DFT-r2SCAN run on Y2ZnIn [Fm-3m] finished: lowest optical phonon at the zone centre (negative if imaginary) = 111.3 cm⁻¹
r2SCAN+D3(BJ) run on Sb2Se2Te [R3m], [1-100] axis strained uniaxially by -1.2% finished: lowest optical phonon at the zone centre (negative if imaginary) = 45.43 cm⁻¹
EAM (force field) run on Au4Pd3 [I4/mmm], keeping the Au4Cu3 lattice (remark: doubtful: it relaxed to a cell whose proportions differ from the given one's by over 8%) finished: lowest optical phonon at the zone centre (negative if imaginary) = 54.19 cm⁻¹
DFT-HSE06 run on Sr2AuAg [P4/mmm] finished: lowest optical phonon at the zone centre (negative if imaginary) = 52.93 cm⁻¹
DFT-r2SCAN run on Zr4RuCu [Cmmm] finished: lowest optical phonon at the zone centre (negative if imaginary) = 99.29 cm⁻¹
PET-OMat-S (machine-learned potential) run on Ti2SiC [R3m] finished: lowest optical phonon at the zone centre (negative if imaginary) = 188.9 cm⁻¹
DFT (LDA) run on SeOF2 [P1], 1 GPa finished: lowest optical phonon at the zone centre (negative if imaginary) = 150.7 cm⁻¹
MACE-MPA-0+D3(BJ) (machine-learned potential) run on MgIn2SnAs4 [I-42m] finished: lowest optical phonon at the zone centre (negative if imaginary) = 47.78 cm⁻¹
DFT-HSE06 run on Cr3Ge [Pm-3n], -3% biaxial strain in the (111) plane finished: lowest optical phonon at the zone centre (negative if imaginary) = 165.8 cm⁻¹
DFT-HSE06 run on KHI2 [I4/mcm], -1.5% biaxial strain in the (001) plane finished: lowest optical phonon at the zone centre (negative if imaginary) = 24.50 cm⁻¹
DFT-PBEsol run on Au4BP [P4/mmm] finished: lowest optical phonon at the zone centre (negative if imaginary) = -54.01 cm⁻¹
DFT-r2SCAN run on Ra2YMoO6 [Fm-3m], +1.5% biaxial strain in the (001) plane, other dimensions held finished: lowest optical phonon at the zone centre (negative if imaginary) = 82.20 cm⁻¹
DFT-PBEsol run on Al2BAs3 [I-4m2], +1.5% biaxial strain in the (001) plane finished: lowest optical phonon at the zone centre (negative if imaginary) = 82.46 cm⁻¹, mean lattice thermal conductivity at 300 K = 34.76 W/(m K), lattice thermal conductivity across the c axis at 300 K = 39.90 W/(m K), mean lattice thermal conductivity at 300 K with a single isotope of each element = 35.00 W/(m K)
DFT-PBEsol run on Ba2In2O5 [C2/m] finished: lowest optical phonon at the zone centre (negative if imaginary) = 83.89 cm⁻¹, mean electronic relative permittivity = 4.600, long-wavelength refractive index (mean over directions) = 2.145
DFT-HSE06 run on In2PSb [C2/m] finished: lowest optical phonon at the zone centre (negative if imaginary) = 73.25 cm⁻¹
DFT-r2SCAN run on La3Ga2 [I4/mmm], biaxially strained by +1.5% in the (001) plane finished: lowest optical phonon at the zone centre (negative if imaginary) = 35.37 cm⁻¹